Formula  Symmetry  Functional  Result
monoclinic AuI₄K₅  C2/m, monoclinic  PBEsol  volume of the conventional unit cell 834.3 Å³; number of formula units Z 2; volume per atom 41.71 Å³
orthorhombic SnTaTi₂  Ama2, orthorhombic  r2SCAN  volume of the conventional unit cell 289.4 Å³; number of formula units Z 4
monoclinic Cd₂Hg₂SSe₂Te  Pm, monoclinic  Stillinger-Weber (force field)  volume of the conventional unit cell 228.6 Å³; number of formula units Z 1
orthorhombic BeCdSeTe  Pmm2, orthorhombic  r2SCAN  volume of the conventional unit cell (4 atoms) 101.7 Å³; volume per atom 25.43 Å³
monoclinic CdLa₂O₆Sn  P2₁/c, monoclinic  r2SCAN  volume of the conventional unit cell 283.8 Å³; number of atoms in the cell 20
B1 ClLi  -  rev-vdW-DF2  volume of the conventional unit cell 133.2 Å³; number of formula units Z 4
tetragonal Al₂Sc₂Zr  I4/mmm, tetragonal  AM05  volume of the conventional unit cell (10 atoms) 200.0 Å³; volume per atom 20.00 Å³
cubic FeHfIrTl  F4̄3m, cubic  MACE-MPA-0 (machine-learned potential)  volume of the conventional unit cell 269.6 Å³; number of formula units Z 4